ZrSnO3 (R3m)
functional: r2SCAN meta-GGA
conventional cell volume (hexagonal axes, Z = 3): 220.3 Å³
volume per atom: 14.69 Å³

BiCo2O6 (#162)
functional: r2SCAN+U
conventional cell volume: 91.80 Å³
number of formula units Z: 1

AsS2 (#12)
functional: rev-vdW-DF2
conventional cell volume (12 atoms): 247.7 Å³

KPH (#1)
functional: HSE06 hybrid DFT
remark: doubtful: two programs disagree under PBEsol
conventional cell volume (Z = 2): 155.8 Å³

ordered CdSe0.75S0.25 (#215)
functional: revPBE+D3(BJ)
conventional cell volume (8 atoms): 219.8 Å³

C14H6Mn2O6 (P-1)
functional: r2SCAN+D3(BJ)
conventional cell volume (Z = 1): 325.9 Å³
volume per atom: 11.64 Å³

Pb2AlBiO6 (P4/mmm)
functional: MACE-MPA-0 (machine-learned potential)
conventional cell volume: 138.4 Å³
number of formula units Z: 1
volume per atom: 13.84 Å³

La2VNiO6 (R-3)
functional: r2SCAN meta-GGA
remark: not the ground state
conventional cell volume (hexagonal axes): 353.6 Å³
number of atoms in the cell: 30

molybdenum hemicarbide (#164)
functional: SG4
conventional cell volume: 36.79 Å³
number of atoms in the cell: 3

tin(IV) sulfide (#194)
functional: PBE+D3(BJ)
conventional cell volume: 132.6 Å³
number of formula units Z: 2

Ni2GeO4 (Fd-3m)
functional: r2SCAN+rVV10
conventional cell volume: 551.3 Å³
number of formula units Z: 8

ScMn2B2 (#139)
functional: r2SCAN meta-GGA
conventional cell volume (Z = 2): 109.9 Å³

TaFeSi (Pnma)
functional: r2SCAN+rVV10
conventional cell volume: 162.4 Å³
number of formula units Z: 4

Sr2InOsO6 (P21/c)
functional: r2SCAN meta-GGA
conventional cell volume (20 atoms): 262.8 Å³
volume per atom: 13.14 Å³

Zr6GeBi2 (#174)
functional: GAM
remark: doubtful: it relaxed to a cell whose proportions differ from the given one's by over 8%
conventional cell volume: 206.7 Å³
number of formula units Z: 1

PbCdSTe (#160)
functional: DFT (PBEsol)
conventional cell volume (hexagonal axes, 24 atoms): 628.2 Å³
volume per atom: 26.17 Å³

Cu5Au5Sn2 (#3)
functional: r2SCAN meta-GGA
conventional cell volume: 190.2 Å³
number of formula units Z: 1

scandium monoselenide (#187)
functional: HSE06 hybrid DFT
conventional cell volume (Z = 1): 40.86 Å³

rhombohedral barium titanium oxide
functional: DFT (PBEsol)
conventional cell volume (hexagonal axes): 191.9 Å³
number of formula units Z: 3

FeMn6Pd (#25)
functional: DFT (PBEsol)
conventional cell volume (8 atoms): 86.65 Å³

InAl3AsSb3 (#160)
functional: CAM-B3LYP+SOC
conventional cell volume (hexagonal axes, 24 atoms): 691.8 Å³

Na2BaSiO4 (#121)
functional: r2SCAN meta-GGA
conventional cell volume (16 atoms): 225.0 Å³

Ti7Cl16 (#14)
functional: r2SCAN+U
conventional cell volume (Z = 2): 1117 Å³

Mo3Ga2 (#127)
functional: PET-OMat-S (machine-learned potential)
conventional cell volume (Z = 2): 153.8 Å³

Rh5Ni2 (#139)
functional: DFT (PBEsol)
conventional cell volume (Z = 2): 177.1 Å³

CaPdGa3 (#107)
functional: r2SCAN meta-GGA
conventional cell volume: 192.4 Å³
number of formula units Z: 2

Cs2HfO3 (Cmce)
functional: r2SCAN meta-GGA
conventional cell volume: 1183 Å³
number of formula units Z: 8

IrPtAl2 (#67)
functional: r2SCAN meta-GGA
conventional cell volume (16 atoms): 227.7 Å³

Mn3Co4Ge6 (#35)
functional: r2SCAN meta-GGA
conventional cell volume: 344.8 Å³
number of atoms in the cell: 26

zinc metagermanate (#38)
functional: rigid-ion Morse (force field)
conventional cell volume (Z = 2): 139.8 Å³

ScMnGe (Pnma)
functional: HSE06 hybrid DFT
remark: not the ground state
conventional cell volume: 218.5 Å³
number of atoms in the cell: 12

soda ash (#12)
functional: r2SCAN meta-GGA
conventional cell volume: 267.4 Å³
number of atoms in the cell: 24